GGA-PBEsol run on InGa3AlPAs4 (No. 8) finished: conventional cell volume = 464.0 Å³, number of atoms in the cell = 20